DFT results

Compound; Space group; Case; Theory; Remark; Result; experimental value
magnesium thiochromite (MgCr2S4); Fd-3m, no. 227; -; r²SCAN; -; "heat capacity C_v at 50 K 18.9 J/(mol K); heat capacity C_v at 100 K 68.6 J/(mol K); heat capacity C_v at 200 K 130.2 J/(mol K); heat capacity C_v at 298 K 151.9 J/(mol K); heat capacity C_v at 600 K 168.7 J/(mol K); heat capacity C_v at 1000 K 172.2 J/(mol K)"; -
Tm2Re3Si5; P4/mnc, no. 128; -; r²SCAN; 4f levels left out; "ΔE_hull 0.0 meV atom⁻¹; density of states at the Fermi level 0.36 per eV per atom; γ_bare 8.6 mJ/(mol K²); D_calc 10.62 g/cm³; formation energy with SOC -0.613 eV per atom"; -
In4GaBi2; Cmmm, no. 65; -; r²SCAN+rVV10; -; "ΔE_hull 118 meV atom⁻¹; E_coh 2.58 eV per atom; density of states at the Fermi level 0.44 per eV per atom; γ_bare 7.21 mJ/(mol K²); D_calc 8.13 g/cm³; formation energy with SOC 0.085 eV per atom"; -
MgTi2C; R-3m, no. 166; -; PBEsol+DMFT; -; Sommerfeld parameter γ 6.608 mJ/(mol K²); -
YMg2Si2; I4/mmm, no. 139; -; r²SCAN; -; "ΔE_hull 93 meV atom⁻¹; E_coh 3.77 eV per atom; density of states at the Fermi level 0.39 per eV per atom; γ_bare 4.55 mJ/(mol K²); D_calc 3.20 g/cm³"; -
PtZn3; -; thin film exposing the (100) face, approximately 8 Å thick, with Ni on the outermost Pt sites; PBEsol+DMFT; -; Sommerfeld parameter γ 3.148 mJ/(mol K²); -
MgCuAuIn; F-43m, no. 216; -; r²SCAN; -; "ΔE_hull 103 meV atom⁻¹; E_coh 3.10 eV per atom; density of states at the Fermi level 0.23 per eV per atom; γ_bare 2.20 mJ/(mol K²); D_calc 9.64 g/cm³; formation energy with SOC -0.255 eV per atom"; -
Nb14VRu; P4/mmm, no. 123; -; r²SCAN; -; "ΔE_hull 17 meV atom⁻¹; E_coh 6.38 eV per atom; density of states at the Fermi level 1.09 per eV per atom; γ_bare 41.0 mJ/(mol K²); D_calc 8.65 g/cm³"; -
Mg2Pt9Au; P4/mmm, no. 123; -; r²SCAN; -; "ΔE_hull 25 meV atom⁻¹; E_coh 5.24 eV per atom; density of states at the Fermi level 0.86 per eV per atom; γ_bare 24.2 mJ/(mol K²); D_calc 18.02 g/cm³; formation energy with SOC -0.388 eV per atom"; -
Sr2IrPt3Ga4; P-4m2, no. 115; -; r²SCAN; -; "ΔE_hull 0.0 meV atom⁻¹; E_coh 4.79 eV per atom; density of states at the Fermi level 0.37 per eV per atom; γ_bare 8.6 mJ/(mol K²); D_calc 10.52 g/cm³; formation energy with SOC -0.860 eV per atom"; -
MgCo2BiO6; R3, no. 146; -; PBEsol+DMFT; -; Sommerfeld parameter γ 14.88 mJ/(mol K²); -
divanadium hydride (V2H); C2/m, no. 12; -; PBEsol+DMFT; -; Sommerfeld parameter γ 6.699 mJ/(mol K²); VH0.5 (alloy): Sommerfeld coefficient = 4.54 mJ/(mol K²)
ZrBi2; I4/mcm, no. 140; -; r²SCAN+rVV10; -; "ΔE_hull 6 meV atom⁻¹; E_coh 4.07 eV per atom; density of states at the Fermi level 0.21 per eV per atom; γ_bare 1.47 mJ/(mol K²); D_calc 10.71 g/cm³; formation energy with SOC -0.342 eV per atom"; -
ZrTi2Mn9; C2/m, no. 12; -; r²SCAN; -; "E_coh 3.72 eV per atom; density of states at the Fermi level 0.62 per eV per atom; γ_bare 17.6 mJ/(mol K²); D_calc 6.39 g/cm³"; -
PdTeSe; Pmn2_1, no. 31; -; PBEsol+DMFT; -; Sommerfeld parameter γ 2.778 mJ/(mol K²); -
K3NaTh2O6; C2/c, no. 15; -; r²SCAN; -; "vibrational entropy S_vib at T = 50 K 34 J/(mol K); vibrational entropy S_vib at T = 100 K 107 J/(mol K); vibrational entropy S_vib at T = 200 K 242 J/(mol K); vibrational entropy S_vib at T = 298 K 342 J/(mol K); vibrational entropy S_vib at T = 600 K 538 J/(mol K); vibrational entropy S_vib at T = 1000 K 688 J/(mol K)"; -